First-principles data

We ran GGA-PBEsol on IrSi (space group P213) and found that its cell volume (8 atoms) is 105.8 Å³.

When TaNbMo2 (space group P4/mmm) is calculated with PET-OMAD-S (machine-learned potential), the cell volume is 65.19 Å³, the number of formula units Z is 1 and the volume per atom is 16.30 Å³.